crystal & space group & theory & remark & result \\
\hline
monoclinic KMgZrF$_{7}$ & P2$_{1}$/c & r2SCAN meta-GGA & - & magnetic moment 0.00 μB per formula unit \\
trigonal TiIBr & P3m1 & r2SCAN+D4 & the magnetic order is undecided & total spin moment per formula unit 0.00 μB \\
rhombohedral CaTiF$_{6}$ & R$\bar{3}$ & r2SCAN+rVV10 & - & net magnetic moment 0.00 μB/formula unit \\
triclinic CsPuSn$_{2}$Br$_{8}$ & P$\bar{1}$ & r2SCAN+rVV10 & - & magnetic moment per formula unit 5.00 μB \\
tetragonal LiMg$_{2}$Sn$_{2}$ & I4/mmm & DFT (PBE) & - & net magnetic moment 0.00 μB per formula unit \\
triclinic CH$_{2}$O$_{2}$F$_{2}$·HF & P$\bar{1}$ & r2SCAN+rVV10 & - & net magnetic moment 0.00 μB/formula unit \\
monoclinic VSeF$_{2}$ & P2$_{1}$/c & r2SCAN+U+rVV10 & - & total spin moment per formula unit 0.00 μB \\
Cs8Mo3O12(AsO4) & P21 & r2SCAN+U & the magnetic order is undecided & magnetic moment 1.00 μB/formula unit \\
Hf10PdZn3Pb2 & Amm2 & r2SCAN+rVV10 & - & total spin moment per formula unit 0.00 μB \\
FeCo10B3 & Cmc21 & r2SCAN meta-GGA & - & net magnetic moment per f.u. 17.60 μB \\
orthorhombic HoAsSe & Pnma & r2SCAN+rVV10 & 4f moments left out & total magnetic moment 0.00 μB per formula unit \\
tetragonal Ba$_{4}$As$_{2}$Te & I$\bar{4}$2d & r2SCAN meta-GGA & - & magnetic moment 0.00 μB/formula unit \\